Compound & Symmetry & Functional & Logarithmic derivative of the magnetic moment with respect to volume & Modulus of hydrostatic compression [GPa] \\
\hline
Zr$_4$CN & Imma, No. 74 & r2SCAN & -4.75 & 137 \\
Ir$_2$Mn & Cm, No. 8 & r2SCAN & 0.91 & 251 \\
IrOF2 & Pca21 & r2SCAN+rVV10 & 0.35 & 66.6 \\
Co$_3$FeTa$_2$ & R$\bar{3}$m, No. 166 & r2SCAN & 1.84 & 204 \\
Au$_2$Gd & I4/mmm, No. 139 & r2SCAN & 0.02 & 99.9 \\
AlV & Cmmm, No. 65 & r2SCAN & 3.11 & 111 \\
CuCo$_3$Y$_4$ & Pmm2, No. 25 & r2SCAN & 1.27 & 66.8 \\
AlGaCr$_6$ & Pm$\bar{3}$, No. 200 & r2SCAN & 0.99 & 90.2 \\